DFT results

AsBa4H2Sb [Imma] / HSE06 / formation energy -1.01 eV per atom
Co5P2Y2 [P4/mmm] / PBEsol / formation energy -0.62 eV per atom
YPd2 [Cmcm] / r2SCAN / formation energy -0.85 eV per atom
FP3Sr5 [P6_3/mcm] / r2SCAN+rVV10 / formation energy -1.79 eV per atom
FeAl2Ge [I4mm] / r2SCAN / formation energy 0.02 eV per atom
Zr3Sb [Pmmn] / TM (remark: doubtful: it includes the strain energy of another functional's geometry) / formation energy -0.47 eV per atom
Co3Th [Cmcm] / r2SCAN / formation energy 0.06 eV per atom
C13H8BrNO3S [P-1] / r2SCAN+rVV10 / formation energy -0.03 eV per atom
BCCoPu [P4/nmm] / r2SCAN / formation energy -0.34 eV per atom
MnNi9Sc2 [P4/mmm] / r2SCAN / formation energy -0.29 eV per atom
CuPtSn8 [C222] / PBEsol / formation energy -0.18 eV per atom
Al3Hf2Os [P6_3/mmc] / PBEsol / formation energy -0.56 eV per atom
As4GeSiZn2 [I-4] / LDA / formation energy -0.16 eV per atom
Ce2Cs2SSe3 [P3m1] / r2SCAN+rVV10 / formation energy -2.05 eV per atom
AlB2-type MnB2 [P6/mmm] / vdW-DF2 / formation energy -0.16 eV per atom; vs measured: formation enthalpy -94.2 kJ/mol (298 K)
As2C3Ti5 [R-3m] / r2SCAN / formation energy -1.01 eV per atom